DFT results

At the PBEsol, quasi-harmonic to first order, at constant pressure, with the electrons' part, if any level, thallium gallium ditelluride (TlGaTe₂) (I4/mcm, no. 140) shows a heat capacity at constant pressure at 300 K by PBEsol of 101.6 J/(mol K). According to PBEsol+DMFT, the (100) surface of Y2Pd2Cu3 (C2/m) (13.3 Å film) has an electronic heat capacity coefficient γ of 8.057 mJ/(mol K²). According to r²SCAN, Pd₄Cu₃ (C2/m, no. 12) has an energy above hull of 90 meV/atom, a cohesive energy of 4.03 eV/atom, a states at Fermi level of 0.67 per eV per atom, an unenhanced Sommerfeld coefficient of 11.06 mJ/(mol K²) and a density of 10.59 g/cm³. According to r²SCAN, Ba₂PdAmO₆ (Fm3̄m, no. 225) has an energy above hull of 3 meV/atom, a cohesive energy of 5.12 eV/atom, a states at Fermi level of 0.29 per eV per atom, an unenhanced Sommerfeld coefficient of 6.8 mJ/(mol K²), a density of 8.17 g/cm³ and a formation energy with spin-orbit coupling of -2.425 eV/atom.